formula & symmetry & functional & result \\
\hline
HfMoGa & Imma, #74 & r2SCAN & C11 297 GPa; C12 97.7 GPa; C13 123 GPa; C22 268 GPa; C23 135 GPa; C33 259 GPa \\
CoIn6Sn2 & P-62m & r2SCAN & C11 64.8 GPa; C12 57.0 GPa; C13 34.6 GPa; C33 74.5 GPa; C44 25.0 GPa \\
Sm2MgIrO6 & P21/c, #14 & r2SCAN & C44 94.3 GPa; C55 55.9 GPa; C66 91.8 GPa; C15 -8.8 GPa; C25 -4.7 GPa; C35 15.6 GPa \\
epsilon-LiVO(PO4) & - & r2SCAN+U & C44 60.3 GPa; C55 67.0 GPa; C66 68.4 GPa; C14 -7.6 GPa; C15 18.5 GPa; C16 -20.7 GPa \\
CaNiCu11 & C2/m, #12 & r2SCAN & C44 80.5 GPa; C55 45.5 GPa; C66 38.2 GPa; C15 -3.5 GPa; C25 -2.0 GPa; C35 -0.8 GPa \\
CaVSeO6 & P-31c, #163 & r2SCAN & C11 278 GPa; C12 142 GPa; C13 55.7 GPa; C33 134 GPa; C44 44.7 GPa; C15 20.7 GPa \\
Cu2CoSiO5 & C2/m, #12 & r2SCAN+U & C46 -21.6 GPa \\
ε-Fe2O3 & - & r2SCAN+U and HSE06 & C44 67.4 GPa; C55 50.9 GPa; C66 81.4 GPa \\
Ba2Sb2As & Immm, #71 & r2SCAN+rVV10 & C11 53.8 GPa; C12 33.9 GPa; C13 27.9 GPa; C22 66.2 GPa; C23 19.3 GPa; C33 102 GPa \\
Pb4Zr3TiO12 & Pm, #6 & r2SCAN & C11 152 GPa; C12 98.8 GPa; C13 110 GPa; C22 243 GPa; C23 78.1 GPa; C33 187 GPa \\
Ni2VTe2Se & P21/m, #11 & r2SCAN+rVV10 & C46 14.3 GPa \\
V3Ru & Fm-3m & r2SCAN & C11 431 GPa; C12 146 GPa; C44 68.0 GPa \\
MgPt7Sb2P2 & I4/mmm & r2SCAN & C11 225 GPa; C12 140 GPa; C13 101 GPa; C33 262 GPa; C44 41.3 GPa; C66 106 GPa \\
ZrRuAl & Cmcm, #63 & r2SCAN & C44 69.3 GPa; C55 113 GPa; C66 42.5 GPa \\
CaMgRhIn3 & Pmma, #51 & r2SCAN & C11 102 GPa; C12 52.4 GPa; C13 36.1 GPa; C22 75.6 GPa; C23 52.6 GPa; C33 106 GPa \\
fluoro-tremolite Ca2Mg5Si8O22F2 & - & r2SCAN & C11 120 GPa; C12 51.7 GPa; C13 53.8 GPa; C22 196 GPa; C23 56.0 GPa; C33 194 GPa \\
Ba6Rh2Pt & P-31m & r2SCAN & C11 37.8 GPa; C12 19.9 GPa; C13 16.5 GPa; C33 35.9 GPa; C44 9.9 GPa; C15 -0.2 GPa \\
MnSi2O5 & C2/c, #15 & r2SCAN+U & C44 67.1 GPa; C55 123 GPa; C66 70.5 GPa; C15 36.6 GPa; C25 13.9 GPa; C35 -0.6 GPa \\
HfZrAgAu & P4mm, #99 & r2SCAN & C11 182 GPa; C12 109 GPa; C13 109 GPa; C33 183 GPa; C44 78.5 GPa; C66 82.5 GPa \\
Ta3WMn4 & Pmmm, #47 & r2SCAN & C44 179 GPa; C55 109 GPa; C66 107 GPa \\
Sc2TiO5 & Cmcm, #63 & r2SCAN & C44 73.1 GPa; C55 94.6 GPa; C66 31.0 GPa \\
Mn3Al & Pmmm, #47 & r2SCAN & C44 122 GPa; C55 98.1 GPa; C66 121 GPa \\
SrNi2(AsO4)2 & R-3 & r2SCAN+U & C11 193 GPa; C12 80.1 GPa; C13 42.3 GPa; C33 64.0 GPa; C44 45.8 GPa; C14 -4.8 GPa \\
C7H12O10SZn & Cc & r2SCAN+rVV10 & C11 44.0 GPa; C12 23.5 GPa; C13 23.2 GPa; C22 42.2 GPa; C23 28.9 GPa; C33 39.4 GPa \\